We ran HSE06 on Magnéli phase V9O17 and found that its magnetic moment is 11.00 μB per formula unit.
When RuGa2 (I4/mmm) is calculated with r2SCAN, the magnetic moment is 0.00 μB per formula unit.